Calculated properties

Task: estimate the DFT-r2SCAN result for ScCuSi (P21/m).
Answer: sunlight absorbed by an opaque piece 49 %, daylight through a 10 nm film 20 %, width of hyperbolic range 0.00 eV and mean interband ε2 from 800 to 2500 nm 25

Q: What does r2SCAN+U give for SrZnCr(PO<sub>4</sub>)<sub>2</sub> (P-1)?
A: The mean field temperature is 242 K, the Curie Weiss temperature is -239 K, the magnon bandwidth is 11 meV and the fastest magnon speed is 4.2 km/s.

Task: estimate the r2SCAN+rVV10 result for SrIn<sub>2</sub>Se<sub>4</sub> (I422).
Answer: shear modulus 19.3 GPa, Young's modulus 48.4 GPa, Poisson ratio 0.26, density 5.20 g/cm³, hydrostatic bulk modulus 32.3 GPa and universal anisotropy index 0.48

Task: estimate the r2SCAN+rVV10 result for HfAlZrO<sub>x</sub>N<sub>y</sub> glass (Hf:Al:Zr = 49:29:22, O:N = 55:45) (remark: a learned potential made the glass).
Answer: Cahill-Pohl minimum thermal conductivity at 300 K 1.0 W/(m K), Cahill-Pohl minimum thermal conductivity at high temperature 1.2 W/(m K), longitudinal speed of sound 5.48 km/s and transverse speed of sound 2.88 km/s

Q: What does r2SCAN+U give for Zn2Ni3O8 (P63mc) (at 600 K)?
A: The frequency below which heat is carried (50%) is 79 cm-1 and the frequency below which heat is carried (90%) is 282 cm-1.

Q: What does DFT-HSE06 give for S on As's site next to Sn on Ga's site in zinc-blende GaAs (F-43m)?
A: The transition level above valence band (+2/0) is 0.87 eV and the transition level below conduction band (+2/0) is 0.48 eV.

Task: estimate the DFT-HSE06 result for O_i at the TiN(111)/Si(111) interface (2D concentration of 1.95×10¹⁴ atoms per cm²) (remark: another sort of site lies lower; the contact is strongly strained; a lone dopant may differ; an idealized interface; the same calculation in r2SCAN failed its lab check).
Answer: segregation energy (from the interior of Si) -1.10 eV, segregation energy (from the interior of TiN) -6.74 eV and partition energy (inside TiN less inside Si) 5.64 eV

Q: What does r2SCAN + SOC give for AgGaGeSe<sub>4</sub> (I-4)?
A: The undoped Seebeck coefficient with scattering by density of states (900 K) is -846 μV/K.